- Sr5In2As6 (strontium indium arsenide) in Pbam, No. 55: r2SCAN+rVV10 hole eff. mass (c direction) 0.21 m_0, b-axis hole mass mh,b 1.1 m_0, a-axis hole effective mass 24 m_0
- tetragonal CHN, at 2 GPa: HISS computed minimum direct band gap 8.937 eV
- amorphous SiO2/largely crystalline HfO2 with an oxide layer of 50% La and 50% Na, at 10.9×10¹⁴ cations/cm²: DFT-r2SCAN (remark: a learned potential made the glass; this method failed its lab check) change in threshold voltage -1.613 V, extra thickness 3.360 Å, (E − E_crystalline oxide) per cation -0.791 eV
- Cu2ZnGeSe2S2 in Pmn21, No. 31, magnesium substituting for copper: DFT-HSE06 (remark: further charges may be stable) donor level (0/1+) above Ev 1.44 eV, donor ionization energy (0/1+) 0.02 eV
- NiSb3O6 in P-1, No. 2: r2SCAN+U+rVV10 (remark: the magnetic order is undecided) maximum on-site magnetic moment 1.70 Bohr magnetons, μ_0M_s 0.08 T, energy by which FM order is favored over the best competing order -9 meV per magnetic atom
- NaCrPuO6 in C2/c: r2SCAN+U number of 3d electrons per chromium atom in filled states 3.9, centroid of the occupied Cr 3d PDOS (E_VBM = 0) -4.99 eV, number of 6d electrons per plutonium atom in filled states 1.4, centroid of the occupied Pu 6d PDOS (E_VBM = 0) -3.83 eV, number of 5f electrons per plutonium atom in filled states 5.1, centroid of the occupied Pu 5f PDOS (E_VBM = 0) -0.98 eV
- intermetallic GdAl, (110)-oriented film, thickness ~8 Å, In replacing the outermost Al atoms: DFT (LDA) electronic DOS in a window of about ±0.2 eV centered on the Fermi energy 1.465 states/eV per atom, spin polarization near EF -22.50 %, highest spin moment of any atom 7.069 Bohr magnetons
- Ag2S (silver sulfide) in Cmcm, No. 63: r2SCAN+SOC intrinsic σ/τ at 900 K 0.0016 ×10¹⁸ per Ω m s
- RbGdO2 in R-3m, (11-20) surface, 3.5 Å film: DFT-r2SCAN γ_surf 0.79 J/m²
- TaCo2B2 in I4/mmm: DFT-PBEsol softest optical mode frequency at q = 0 (negative if unstable) 159.7 cm^-1
- intermetallic SrPt3Al5 in Cmcm, No. 63: DFT-r2SCAN mean Bader charge on strontium atoms 1.47 e, mean Bader charge on platinum atoms -3.59 e, mean Bader charge on aluminum atoms 1.86 e
- Cs2PbGa3F12 (cesium lead gallium fluoride) in R-3m, No. 166: DFT-r2SCAN total DOS at the Fermi energy calculated with SOC 0.38 per eV per atom
- Mn7Al2O6 (manganese aluminum oxide) in C2/m, No. 12: PBEsol+DMFT highest long-lived on-site d-electron moment in the paramagnetic (PM) phase 4.654 Bohr magnetons, maximum instantaneous local moment of a d shell 4.695 Bohr magnetons
- La2NiAu3Ge4 (lanthanum nickel gold germanide) in P-4m2, No. 115: DFT-r2SCAN Ni quadrupolar coupling constant CQ (absolute value) 2.34 MHz, highest nuclear quadrupole resonance frequency of nickel 1.17 MHz
- Yb3Cu4Ge4 (ytterbium copper germanide) in Immm, No. 71: DFT-r2SCAN N(EF) 1.28 per eV per atom
- intermetallic Sc6NiRh in I4/mmm, No. 139: DFT-r2SCAN Sc–Ni nearest-neighbor distance 2.77 Å, Sc–Rh nearest-neighbor distance 2.77 Å, shortest Sc–Sc distance 3.05 Å
- LaRu2Sb2 (lanthanum ruthenium antimonide) in I4/mmm, No. 139: DFT-PBEsol electronic DOS in a window of about ±0.2 eV centered on the Fermi energy 0.513 states/eV per atom, polycrystalline shear modulus in the Voigt-Reuss-Hill approximation 54.98 GPa, Hill Young's modulus EH 143.5 GPa, elastic modulus C11 187.8 GPa, elastic modulus C12 105.8 GPa, elastic modulus C13 84.43 GPa
- Ag2PdCr2S6 (silver palladium chromium sulfide) in C2/m, No. 12: r2SCAN shifted to the HSE06 gap computed absorption onset relative to the band gap 0.18 eV, threshold energy for direct absorption of 10 per micrometer 1.92 eV, coefficient of direct absorption for 589 nm light 19 per μm, η_max of an ideal 0.5 μm thick solar cell (direct transitions only) 24.9 %
- BaCuScTe3 (barium copper scandium telluride) in P21/m, No. 11: r2SCAN+rVV10 electron effective mass mn* (density of states) 1.1 m_0, 300 K effective density of conduction-band states NC 3e+19 cm⁻³, ΔE to next CB 0.35 eV, effective mass (holes) 0.55 m_0, density-of-states mass md* for holes 0.80 m_0, effective density of states at the valence band edge at 300 K 1.8e+19 cm⁻³
- intermetallic Sc4MgIn5 in P4/mmm, No. 123: DFT-r2SCAN wavelength of the reflectance dip 740 nm, minimum reflectance of the dip 51 %
- wurtzite GaN, iron substituting for gallium adjacent to a missing nitrogen atom: DFT-HSE06 triple donor level (2+/3+) above Ev 0.15 eV, triple donor level (2+/3+) below Ec 3.05 eV, double donor level (1+/2+) above Ev 0.71 eV, double donor level (1+/2+) below Ec 2.49 eV, donor level (0/1+) above Ev 1.54 eV, donor ionization energy (0/1+) 1.65 eV
- Ag2Ga2Te3Se in C2, No. 5, temperature: 300: DFT-PBEsol largest eigenvalue of the κl tensor at 300 K (Peierls–Boltzmann equation, DFT-PBEsol) 1.73 W m⁻¹ K⁻¹, κl,avg (300 K, isotopically pure, BTE, PBEsol) 1.69 W m⁻¹ K⁻¹, PBEsol-BTE ratio of four-phonon to total scattering for heat-transporting modes at T = 300 K 22.6 %, Λ50 (PBEsol phonon BTE, 300 K) 48.0 nm, PBEsol lattice thermal conductivity κa at T = 300 K from the Peierls–Boltzmann equation 1.68 W m⁻¹ K⁻¹, PBEsol phonon thermal conductivity in the b direction at 300 K from Boltzmann transport theory 1.71 W m⁻¹ K⁻¹
- La2As4O9 in P-1, No. 2: DFT-r2SCAN number of 4p electrons per arsenic atom in filled states 1.8, centroid of the occupied As 4p PDOS (E_VBM = 0) -3.67 eV, number of 2p electrons per oxygen atom in filled states 4.9, centroid of the occupied O 2p PDOS (E_VBM = 0) -2.88 eV
- Sr3GaP3 (strontium gallium phosphide) in Cmce, No. 64, mobile electrons: r2SCAN+SOC (remark: The undoped crystal's own electrons and holes change the coefficient by 10 μV/K or more up to 10¹⁸ per cm³ at 900 K, and the second set's often at heavier doping and lower temperature too. Those values hang on the gap, and on giving electrons and holes the same relaxation time. r2SCAN usually makes a gap too narrow. HSE06 gives these bands a gap of 1.37 eV) Seebeck coefficient α for a doping density of 1e+18/cm³ at 900 K -549 μV K⁻¹, Seebeck coefficient α for a doping density of 1e+19/cm³ at 900 K -381 μV K⁻¹, Seebeck coefficient α for a doping density of 1e+20/cm³ at 900 K -199 μV K⁻¹, Seebeck coefficient α for a doping density of 1e+21/cm³ at 900 K -75 μV K⁻¹
- LaNiO4 (lanthanum nickel oxide) in P-1, No. 2: PET-OMat-S (machine-learned potential) softest optical mode frequency at q = 0 (negative if unstable) 93.33 cm^-1
- intermetallic Mg6Pt2Ag in P-3m1, No. 164: DFT-r2SCAN plasma frequency ωp 6.37 eV, Fermi velocity vF (rms) 8.89 ×10⁵ m/s, ρ0λ product 11.2 ×10⁻¹⁶ Ω m², minimum plasma frequency 5.81 eV, highest plasma frequency ωp in any direction 6.64 eV, electrical resistivity times electron mean free path (ρ·λ) for transport along the best axis 10.5 ×10⁻¹⁶ Ω m²
- CaMgIr4 in F-43m: DFT-r2SCAN total DOS at the Fermi energy calculated with SOC 0.88 per eV per atom, binding energy per atom relative to free atoms (SOC included) 5.28 eV/atom
- low-temperature phase MnBi in P63/mmc: DFT-r2SCAN mean Bader charge on manganese atoms 0.61 e, mean Bader charge on bismuth atoms -0.61 e
- intermetallic Ta2RuAl3 in R-3m, No. 166: HISS volume 15.1 Å3/atom
- Ca3ZnON2 in P4/mmm, No. 123: DFT-HSE06 computed band gap 1.49 eV
- Hf2Pd2Zn3 in C2/m: DFT-r2SCAN plasma frequency ωp 4.01 eV, Fermi velocity vF (rms) 4.99 ×10⁵ m/s, ρ0λ product 16.8 ×10⁻¹⁶ Ω m², minimum plasma frequency 3.67 eV, highest plasma frequency ωp in any direction 4.57 eV, electrical resistivity times electron mean free path (ρ·λ) for transport along the best axis 14.5 ×10⁻¹⁶ Ω m²
- CrNiGe in P-62m: DFT-r2SCAN N(EF) 0.36 per eV per atom